First-principles data

CdTe (I-4m2) by DFT-PBEsol (remark: doubtful) -> unit cell volume 106.6 Å³, number of atoms in the cell 4, volume per atom 26.65 Å³
Sn4AuPd (P4/mmm) by SevenNet-l3i5 (machine-learned potential) -> unit-cell volume (6 atoms) 149.5 Å³
SrLaCuS3 (Cmcm) by DFT-r2SCAN -> unit-cell volume (Z = 4) 571.4 Å³
Cu3W4 (Fmm2) by EAM (force field) (remark: doubtful: it relaxed to a cell whose proportions differ from the given one's by over 8%) -> volume of the unit cell 420.9 Å³, number of atoms in the cell 28
Au3Ta (P4/mmm) by DFT-PBEsol -> cell volume (4 atoms) 67.95 Å³
TeO2 (P21/c) by r²SCAN+rVV10 -> cell volume 219.0 Å³, number of formula units Z 4
Cu2Ni (C2/m) by EAM (force field) -> volume of the unit cell (Z = 4) 138.3 Å³, volume per atom 11.53 Å³
Al3Ga2P3As2 (R3m) by SevenNet-l3i5 (machine-learned potential) -> unit cell volume (hexagonal axes) 654.5 Å³, number of formula units Z 3, volume per atom 21.82 Å³
ordered SnS1.6Se0.4 (P3m1) by MACE-MPA-0+D3(BJ) (machine-learned potential) -> conventional cell volume 344.3 Å³, number of atoms in the cell 15
ordered CdPbP1.5Sb0.5 (C2) by DFT-HSE06 -> unit cell volume (16 atoms) 464.9 Å³
SnMgO3 (Pm-3m) by PET-OMAD-S (machine-learned potential) -> volume of the unit cell (Z = 1) 63.28 Å³, volume per atom 12.66 Å³
AlInP2 (P3m1) by PET-OMat-S (machine-learned potential) -> conventional cell volume 94.00 Å³, number of formula units Z 1
Ca(HSO4)2·H2O (P2/c) by r²SCAN+rVV10 -> unit cell volume (32 atoms) 358.4 Å³
AuAg7Ca2P4 (Pm) by DFT-r2SCAN -> cell volume (14 atoms) 261.6 Å³
Ga5Fe3O12 (P-3m1) by DFT-HSE06 -> unit-cell volume (20 atoms) 207.4 Å³, volume per atom 10.37 Å³
Ru19Gd5P12 (P-62m) by DFT-r2SCAN -> unit cell volume (36 atoms) 535.7 Å³, volume per atom 14.88 Å³
In2Bi6N (Fm-3m) by MACE-MPA-0 (machine-learned potential) -> conventional cell volume (Z = 4) 1021 Å³
CuCoNb6 (Pm-3) by WC -> conventional cell volume (8 atoms) 129.1 Å³
ordered Ta1.5Nb0.5O5 (Pmm2) by PET-OMat-S (machine-learned potential) -> cell volume V 179.9 Å³, number of atoms in the cell 14
Nb3HfO8 (R-3m) by MACE-MPA-0 (machine-learned potential) -> conventional cell volume (hexagonal axes, 36 atoms) 387.4 Å³, volume per atom 10.76 Å³
ordered Nb0.5Ta0.5W0.5Mo0.5 (Pmmm) by rSCAN -> unit-cell volume (4 atoms) 66.94 Å³, volume per atom 16.73 Å³
Zn3Pt (I4/mmm) by DFT-r2SCAN -> unit cell volume (Z = 4) 223.4 Å³, volume per atom 13.96 Å³
ordered Zr0.25Ti0.75O2 (P-4m2) by GFN1-xTB (tight binding) -> cell volume (12 atoms) 131.5 Å³
CdZn3MgO5 (Cm) by DFT-PBEsol -> unit cell volume 252.2 Å³, number of formula units Z 2
Mg2Pd5 (C2/c) by DFT-r2SCAN -> unit cell volume (Z = 4) 428.7 Å³
ScFeCsSe3 (Cmcm) by r²SCAN+rVV10 -> conventional cell volume 655.7 Å³, number of formula units Z 4
CuCaSe2 (P4/mmm) by SevenNet-0 (machine-learned potential) -> unit cell volume (Z = 1) 92.78 Å³
Bi2OS2 (P21/c) by SevenNet-0 (machine-learned potential) -> unit-cell volume 446.3 Å³, number of atoms in the cell 20
V2Si4O13 (C2) by r²SCAN+U -> cell volume 530.9 Å³, number of atoms in the cell 38
GaAl3As4 (Amm2) by CHGNet 0.3.0 (machine-learned potential) -> unit cell volume 377.8 Å³, number of formula units Z 2
Al2GaInAs2Sb2 (P2) by DFT (LDA) -> conventional cell volume 211.3 Å³, number of formula units Z 1
ordered In0.25Ga0.75Sb0.5As0.5 (P3m1) by DFT-PBEsol -> conventional cell volume 216.2 Å³, number of atoms in the cell 8, volume per atom 27.02 Å³